Calculated properties

In$_{2}$Na$_{6}$As$_{3}$P (Cm); r²SCAN+D4; unit cell volume (24 atoms): 603.2 Å³; volume per atom: 25.13 Å³
CdLi$_{2}$S$_{2}$ (P-3m1); r2SCAN; unit-cell volume (5 atoms): 86.60 Å³
ZrHfTi2N4 (C2/m); PBEsol; volume of the unit cell: 167.6 Å³; number of atoms in the cell: 16
Hg$_{2}$Ge$_{2}$PAs$_{3}$ (C2); SG4; volume of the unit cell: 775.7 Å³; number of formula units Z: 4
Y6NbS12 (R-3); HSE06; unit-cell volume (hexagonal axes): 1328 Å³; number of formula units Z: 3; volume per atom: 23.29 Å³
TiS (P-6m2); r2SCAN; volume of the conventional unit cell (Z = 1): 29.73 Å³
nickel germanide (Pmmn); SCAN+rVV10; unit-cell volume (Z = 2): 50.39 Å³; volume per atom: 12.60 Å³
Fe$_{2}$SrO$_{6}$ (P-31m); PBEsol (remark: not the ground state); unit cell volume (9 atoms): 109.7 Å³
B11 TiAg (P4/nmm); EAM (force field); volume of the conventional unit cell: 70.80 Å³; number of formula units Z: 2
delafossite ScAgO$_{2}$ (R-3m); HSE06; conventional cell volume (hexagonal axes): 166.2 Å³; number of atoms in the cell: 12; volume per atom: 13.85 Å³
orthorhombic lanthanum cuprate; r²SCAN+U; cell volume V (28 atoms): 383.3 Å³
Sc3CoAl3Si2 (P-62m); HSE12s; unit cell volume: 146.9 Å³; number of formula units Z: 1